First-principles data

Compound & Symmetry & System & Method & Zero phonon line (electron capture at charge 0) [eV] & Relaxation energy (electron capture at charge 0) [eV] & Mean phonon energy (electron capture at charge 0) [meV] & Lower bound on the Huang Rhys factor (electron capture at charge 0) & Classical barrier to nonradiative capture (electron capture at charge 0) [eV] & Emission peak if radiative (electron capture at charge 0) [eV] \\
\hline
α-P3N5 & C2/c & C dopant on a N site (CN), Wyck. 8f, x/a = 0.14, y/b = 0.36, z/c = 0.9 & r2SCAN with HSE06 band edges & 3.44 & 0.84 & 111 & 7.6 & 2.00 & 2.59 \\